Computed values

With r2SCAN meta-GGA, we obtain for tetragonal PtRh<sub>2</sub>Ti (P4/mmm, #123) a formation energy per atom of -0.82 eV atom⁻¹.

Calculations on tetragonal ZnPt<sub>6</sub>Cr (P4/mmm, #123) with r2SCAN meta-GGA yield a formation energy per atom of -0.36 eV atom⁻¹.

Calculations on tetragonal ZnNiV<sub>3</sub>Ti (I4/mmm, #139) with r²SCAN+rVV10 yield a formation energy per atom of -0.07 eV atom⁻¹.

In the lab, As2Te3 (C2/m) shows a formation enthalpy of -9 kcal/mol, or -0.0781 eV/atom (298 K). Calculations on monoclinic As<sub>2</sub>Te<sub>3</sub> with r²SCAN+D3 yield a formation energy per atom of 0.00 eV atom⁻¹.

Calculations on TiNiSb (F-43m) with r²SCAN+D4 yield a formation energy per atom of -0.57 eV atom⁻¹.

With SCAN, we obtain for orthorhombic SnZrS<sub>3</sub> (Pnma, #62) a formation energy per atom of -1.28 eV atom⁻¹.

Calculations on orthorhombic MgCaBaP<sub>2</sub> (Cmc2<sub>1</sub>, #36) with r²SCAN+rVV10 yield a formation energy per atom of -1.20 eV atom⁻¹.

Calculations on rhombohedral NpLi<sub>6</sub>RbO<sub>6</sub> (R-3m, #166) with r2SCAN meta-GGA yield a formation energy per atom of -2.39 eV atom⁻¹.